First-principles data

Li$_{3}$CmBi$_{2}$ [P$\bar{3}$m1] by DFT (r2SCAN) => μ$_{Cm}$ 6.93 Bohr magnetons, Bi magnetic moment -0.04 Bohr magnetons